compound & space group & case & functional & result \\
\hline
Fr$_{2}$PbBr$_{2}$Cl$_{2}$ & I4/mmm, No. 139 & - & r2SCAN+rVV10 & V$_{zz}$(Fr) -2.83 ×10²¹ V/m²; asymmetry parameter η of the Fr EFG tensor 0.00; V$_{zz}$(Pb) -7.96 ×10²¹ V/m²; asymmetry parameter η of the Pb EFG tensor 0.00; V$_{zz}$(Br) 9.35 ×10²¹ V/m²; asymmetry parameter η of the Br EFG tensor 0.00 \\
hexagonal perovskite Ba$_{3}$Cr$_{2}$WO$_{9}$ & - & (11$\bar{2}$0) surface plane, top layer 2 O, then O & r2SCAN+U & surface energy per unit area 1.19 J m-2 \\
Mg$_{6}$Pd$_{2}$Al intermetallic & P$\bar{3}$m1, No. 164 & - & TM & E$_{form}$ -0.26 eV/atom \\
titanium tin oxide (TiSnO$_{3}$) & P2$_{1}$/m, No. 11 & Ti on the Sn site & r2SCAN+rVV10 with HSE06 band edges & number of unpaired electrons (q = +2) 0.00; number of unpaired electrons (q = +1) 1; number of unpaired electrons (q = -2) 2; number of unpaired electrons (q = -3) 3 \\